{"compound": "tetragonal MgCuGe", "space_group": "I4/mmm, tetragonal", "method": "r²SCAN", "average Bader volume per Mg atom [Å3]": 6.4, "average Bader volume per Cu atom [Å3]": 15.3, "average Bader volume per Ge atom [Å3]": 27.6}
{"compound": "CaFe2AmO6", "space_group": "P21", "method": "r²SCAN+U", "average Bader volume per Ca atom [Å3]": 11.4, "average Bader volume per Fe atom [Å3]": 7.5, "average Bader volume per Am atom [Å3]": 15.2, "average Bader volume per O atom [Å3]": 12.3}
{"compound": "monoclinic RbAu2F7", "space_group": "C2/c, monoclinic", "method": "r²SCAN", "average Bader volume per Rb atom [Å3]": 27.0, "average Bader volume per Au atom [Å3]": 17.9, "average Bader volume per F atom [Å3]": 15.6}
{"compound": "triclinic KEu(SO4)F", "space_group": "P-1, triclinic", "method": "r²SCAN", "average Bader volume per K atom [Å3]": 19.0, "average Bader volume per Eu atom [Å3]": 18.9, "average Bader volume per S atom [Å3]": 3.6, "average Bader volume per O atom [Å3]": 16.2, "average Bader volume per F atom [Å3]": 14.6}
{"compound": "YNiP", "space_group": "P63/mmc", "method": "r²SCAN", "average Bader volume per Y atom [Å3]": 14.4, "average Bader volume per Ni atom [Å3]": 15.3, "average Bader volume per P atom [Å3]": 20.8}
{"compound": "rhombohedral CsRb2Mn3Cl9", "space_group": "R-3m, rhombohedral", "method": "r²SCAN+U+rVV10", "average Bader volume per Cs atom [Å3]": 34.9, "average Bader volume per Rb atom [Å3]": 28.9, "average Bader volume per Mn atom [Å3]": 10.9, "average Bader volume per Cl atom [Å3]": 30.2}
{"compound": "tetragonal CoAuAl2", "space_group": "P4/mmm, tetragonal", "method": "r²SCAN", "average Bader volume per Co atom [Å3]": 18.5, "average Bader volume per Au atom [Å3]": 23.7, "average Bader volume per Al atom [Å3]": 6.4}
{"compound": "orthorhombic Na3Pt9B5", "space_group": "Cmcm, orthorhombic", "method": "r²SCAN", "average Bader volume per Na atom [Å3]": 8.6, "average Bader volume per Pt atom [Å3]": 20.3, "average Bader volume per B atom [Å3]": 6.5}
{"compound": "Y2PtGa3", "space_group": "Fmmm", "method": "r²SCAN", "average Bader volume per Y atom [Å3]": 15.5, "average Bader volume per Pt atom [Å3]": 27.8, "average Bader volume per Ga atom [Å3]": 20.8}
{"compound": "tetragonal SrY4Mg5", "space_group": "P4/mmm, tetragonal", "method": "r²SCAN", "average Bader volume per Sr atom [Å3]": 24.6, "average Bader volume per Y atom [Å3]": 24.4, "average Bader volume per Mg atom [Å3]": 34.2}
{"compound": "monoclinic Sr4Ru4O11", "space_group": "Pm, monoclinic", "method": "r²SCAN", "average Bader volume per Sr atom [Å3]": 15.7, "average Bader volume per Ru atom [Å3]": 12.4, "average Bader volume per O atom [Å3]": 11.9}
{"compound": "triclinic V2OF5", "space_group": "P1, triclinic", "method": "r²SCAN+U", "average Bader volume per V atom [Å3]": 7.3, "average Bader volume per O atom [Å3]": 14.8, "average Bader volume per F atom [Å3]": 14.1}
{"compound": "orthorhombic PbPuO4", "space_group": "Pbcm, orthorhombic", "method": "r²SCAN+U", "average Bader volume per Pb atom [Å3]": 20.5, "average Bader volume per Pu atom [Å3]": 14.0, "average Bader volume per O atom [Å3]": 13.7}
{"compound": "TaCoZn2", "space_group": "P4mm", "method": "r²SCAN", "average Bader volume per Ta atom [Å3]": 15.5, "average Bader volume per Co atom [Å3]": 13.1, "average Bader volume per Zn atom [Å3]": 13.8}
{"compound": "tetragonal K2MgSnS4", "space_group": "I-4, tetragonal", "method": "r²SCAN+rVV10", "average Bader volume per K atom [Å3]": 22.1, "average Bader volume per Mg atom [Å3]": 6.6, "average Bader volume per Sn atom [Å3]": 18.3, "average Bader volume per S atom [Å3]": 37.3}
{"compound": "TiNb14In", "space_group": "P4/mmm", "method": "r²SCAN", "average Bader volume per Ti atom [Å3]": 12.0, "average Bader volume per Nb atom [Å3]": 18.4, "average Bader volume per In atom [Å3]": 21.7}